{"compound": "AlCo₃", "space_group": "#139", "method": "SevenNet-0 (machine-learned potential)", "unit-cell volume [Å³]": 90.29, "number of formula units Z": 2, "volume per atom [Å³]": 11.29}
{"compound": "Mn₂GdH₆", "space_group": "#216", "method": "r2SCAN", "unit-cell volume [Å³]": 300.6, "number of atoms in the cell": 36, "volume per atom [Å³]": 8.350}
{"compound": "InCu3O2", "space_group": "P2", "method": "MACE-MPA-0+D3(BJ) (machine-learned potential)", "remark": "doubtful: it relaxed to a cell whose proportions differ from the given one's by over 8%", "unit-cell volume [Å³]": 176.3, "number of atoms in the cell": 12}
{"compound": "Cd₄SrBa", "space_group": "#44", "method": "r2SCAN", "unit-cell volume [Å³]": 366.1, "number of formula units Z": 2, "volume per atom [Å³]": 30.51}
{"compound": "Zn₄CdS₂Te₃", "space_group": "#8", "method": "PET-OMat-S (machine-learned potential)", "unit-cell volume (20 atoms) [Å³]": 533.8}
{"compound": "GaCrTa₆", "space_group": "#200", "method": "r2SCAN", "unit-cell volume (8 atoms) [Å³]": 136.5, "volume per atom [Å³]": 17.06}
{"compound": "Zn₄Hg₂Cd₂SeS₇", "space_group": "#6", "method": "PET-OMAD-S (machine-learned potential)", "unit-cell volume [Å³]": 358.3, "number of formula units Z": 1}
{"compound": "Mo₇Al₅N₁₄", "space_group": "#63", "method": "r2SCAN", "unit-cell volume (Z = 4) [Å³]": 997.4}
{"compound": "AlHf₂Si₂", "space_group": "#71", "method": "HSE06", "unit-cell volume (10 atoms) [Å³]": 166.7, "volume per atom [Å³]": 16.67}
{"compound": "Ca₃AsSb", "space_group": "#25", "method": "vdW-DF-cx", "unit-cell volume [Å³]": 177.3, "number of formula units Z": 1, "volume per atom [Å³]": 35.46}
{"compound": "Al₂MgSe₄", "space_group": "#111", "method": "r2SCAN+rVV10", "unit-cell volume (Z = 1) [Å³]": 174.4}
{"compound": "4H-Si", "space_group": "#194", "method": "PBEsol", "unit-cell volume [Å³]": 160.8, "number of atoms in the cell": 8}